DFT results

compound & theory & remark & result \\
\hline
Ge–As–Te–Se glass (36 at.% Ge, 16 at.% As, 31 at.% Te and 17 at.% Se) & r2SCAN+rVV10 & a learned potential made the glass & harmonic heat capacity (100 K) 0.200 J/(g K); harmonic heat capacity (150 K) 0.233 J/(g K); harmonic heat capacity (200 K) 0.249 J/(g K); harmonic heat capacity (250 K) 0.257 J/(g K); harmonic heat capacity (300 K) 0.262 J/(g K); harmonic heat capacity (400 K) 0.267 J/(g K) \\
Si:H glass (7.1 at.% H, ρ = 2.4 g/cm³) & r2SCAN+rVV10 & a learned potential made the glass & harmonic heat capacity (100 K) 0.301 J/(g K); harmonic heat capacity (150 K) 0.465 J/(g K); harmonic heat capacity (200 K) 0.590 J/(g K); harmonic heat capacity (250 K) 0.678 J/(g K); harmonic heat capacity (300 K) 0.739 J/(g K); harmonic heat capacity (400 K) 0.813 J/(g K) \\
HfLaON glass (29 at.% Hf, 10.2 at.% La, 35.9 at.% O and 24.9 at.% N) & r2SCAN+rVV10 & a learned potential made the glass & harmonic heat capacity (500 K) 0.300 J/(g K); harmonic heat capacity (600 K) 0.309 J/(g K) \\
Co–Sc–Si glass (76 at.% Co, 11 at.% Sc and 13 at.% Si) & r2SCAN & a learned potential made the glass & harmonic heat capacity (500 K) 0.452 J/(g K); harmonic heat capacity (600 K) 0.457 J/(g K) \\
Co–Fe–B glass (66 at.% Co, 7 at.% Fe and 27 at.% B) & r2SCAN & a learned potential made the glass & harmonic heat capacity (100 K) 0.219 J/(g K); harmonic heat capacity (150 K) 0.320 J/(g K); harmonic heat capacity (200 K) 0.385 J/(g K); harmonic heat capacity (250 K) 0.427 J/(g K); harmonic heat capacity (300 K) 0.456 J/(g K); harmonic heat capacity (400 K) 0.491 J/(g K) \\
SiCN glass (atomic ratio Si:C:N = 45:25:30, ρ = 2.381 g/cm³) & r2SCAN+rVV10 & a learned potential made the glass & harmonic heat capacity (500 K) 1.01 J/(g K); harmonic heat capacity (600 K) 1.07 J/(g K) \\
Zr–Ni glass (66.7 at.% Zr and 33.3 at.% Ni) & r2SCAN & a learned potential made the glass & harmonic heat capacity (500 K) 0.305 J/(g K); harmonic heat capacity (600 K) 0.307 J/(g K) \\
amorphous Ta52Sc26Hf17Si5 oxide & r2SCAN+rVV10 & a learned potential made the glass & harmonic heat capacity (100 K) 0.137 J/(g K); harmonic heat capacity (150 K) 0.207 J/(g K); harmonic heat capacity (200 K) 0.263 J/(g K); harmonic heat capacity (250 K) 0.304 J/(g K); harmonic heat capacity (300 K) 0.336 J/(g K); harmonic heat capacity (400 K) 0.377 J/(g K) \\